We ran r2SCAN+rVV10 on La$_{8}$SnSb$_{5}$ in No. 82 and found that its total magnetic moment is 0.00 μB per formula unit.
We ran DFT-HSE06 on Nb$_{5}$CrMn$_{4}$ in No. 123 and found that its total magnetic moment is 1.01 μB per formula unit.
When PdNi$_{2}$Tl in No. 123 is calculated with rMS-RPBEl (remark: another spin order may be lower), the total magnetic moment is 0.93 μB per formula unit.
We ran DFT-HSE06 on perovskite LaTaON$_{2}$ in No. 74 and found that its total magnetic moment is 0.00 μB per formula unit.
We ran DFT-r2SCAN on Zr$_{2}$S in No. 194 and found that its total magnetic moment is 0.00 μB per formula unit.
When Ca$_{2}$SnS$_{4}$ in No. 65 is calculated with r2SCAN+rVV10, the total magnetic moment is 0.00 μB per formula unit.
When Hf$_{3}$B$_{2}$N$_{2}$ in No. 160 is calculated with DFT-r2SCAN, the total magnetic moment is 0.00 μB per formula unit.
When Cs2NiSb2 in Pnma is calculated with DFT-r2SCAN, the total magnetic moment is 0.00 μB per formula unit.
We ran DFT-r2SCAN on Zr$_{2}$TaC in No. 166 and found that its total magnetic moment is 0.00 μB per formula unit.
We ran r2SCAN0 on BaMgH$_{3}$Br in No. 62 and found that its total magnetic moment is 0.00 μB per formula unit.
When MnFeSe$_{2}$I in No. 12 is calculated with r2SCAN+rVV10, the total magnetic moment is 0.00 μB per formula unit.
When Sr2MgNpO6 in P21/c is calculated with DFT-r2SCAN, the total magnetic moment is 0.00 μB per formula unit.